Simulation summary

ScAsS3 (space group Pnma), Mg on Sc's site
functional: r2SCAN+rVV10 with HSE06 band edges
transition level above valence band (+1/-1): 0.43 eV
transition level below conduction band (+1/-1): 1.16 eV

Au2O3 (space group Fdd2), Cl on O's site, site 8a at 0 0 0.06
functional: HSE
transition level above valence band (+1/0): 1.73 eV
transition level below conduction band (+1/0): 0.79 eV
transition level above valence band (0/-1): 2.11 eV
transition level below conduction band (0/-1): 0.40 eV

CdZnSe2 (space group P-4m2), Li on Zn's site
functional: HSE
transition level above valence band (0/-1): 0.08 eV
transition level below conduction band (0/-1): 1.76 eV

SrO3 (space group Aea2), vacancy on the Sr sublattice
functional: r2SCAN with HSE06 band edges
remark: further charges may be stable
transition level above valence band (+1/0): 0.73 eV
transition level below conduction band (+1/0): 3.76 eV

LiScO2 (space group I41/amd), N on O's site
functional: HSE
transition level above valence band (+3/+2): 0.55 eV
transition level below conduction band (+3/+2): 5.21 eV
transition level above valence band (+2/0): 1.46 eV
transition level below conduction band (+2/0): 4.30 eV
transition level above valence band (0/-1): 2.14 eV
transition level below conduction band (0/-1): 3.61 eV

CaMg2As2 (space group P-3m1), vacancy on the As sublattice
functional: r2SCAN with HSE06 band edges
remark: further charges may be stable
transition level above valence band (+2/+1): 0.13 eV
transition level below conduction band (+2/+1): 1.78 eV
transition level above valence band (+1/0): 1.88 eV
transition level below conduction band (+1/0): 0.03 eV

alpha-SnO (space group P4/nmm), F on O's site next to Ga on Sn's site
functional: r²SCAN
transition level above valence band (+2/0): -0.05 eV

K2NiF4-type distrontium titanate, Ti self-interstitial
functional: DD-RSH-CAM
transition level above valence band (+4/+3): 4.23 eV

cubic spinel zinc indate, F incorporated on the O sublattice
functional: HSE
transition level above valence band (+1/0): 2.92 eV
transition level below conduction band (+1/0): 0.03 eV

monoclinic hafnium(IV) oxide (space group P21/c), S incorporated on the O sublattice paired with S incorporated on the O sublattice
functional: HSE
remark: the host may rearrange around S_O–S_O(+8); S_O–S_O(+8) may not be converged; S_O–S_O(+6) may not be converged; the host may rearrange around S_O–S_O(+6); a level of S_O–S_O may be missing
transition level above valence band (+8/+6): 0.71 eV
transition level below conduction band (+8/+6): 4.98 eV

monoclinic gallium sesquioxide, C incorporated on the O sublattice paired with Ca incorporated on the Ga sublattice
functional: PBE0
remark: the host may rearrange around C_O–Ca_Ga(+3); C_O–Ca_Ga(+3) may not be converged; the host may rearrange around C_O–Ca_Ga(+1)
transition level above valence band (+3/+1): 2.86 eV

bismuth orthophosphate (space group P21/m), Pb incorporated on the Bi sublattice
functional: HSE
transition level above valence band (+1/0): 1.03 eV
transition level below conduction band (+1/0): 4.26 eV
transition level above valence band (0/-1): 1.03 eV
transition level below conduction band (0/-1): 4.26 eV

K2LiGaF6 (space group Fm-3m), Ga on the Li site
functional: HSE
remark: further charges may be stable
transition level above valence band (+2/0): 6.04 eV
transition level below conduction band (+2/0): 2.99 eV

BaSm2PtO5 (space group P4/mbm), Pt on Ba's site
functional: r2SCAN with HSE06 band edges
remark: 4f levels left out
transition level above valence band (-1/-2): 2.14 eV
transition level below conduction band (-1/-2): 1.76 eV

Bi4(P2Se6)3 (space group P-1), I on Se's site, site 2i at 0.39 0.83 0.93
functional: r2SCAN+rVV10 with HSE06 band edges
remark: further charges may be stable
transition level above valence band (+1/-1): 1.40 eV
transition level below conduction band (+1/-1): 0.65 eV

SrSc2S4 (space group Pnma), Cl incorporated on the S sublattice, site 4c at 0.38 0.25 0.53
functional: r2SCAN with HSE06 band edges
transition level above valence band (+1/0): 2.30 eV
transition level below conduction band (+1/0): 0.03 eV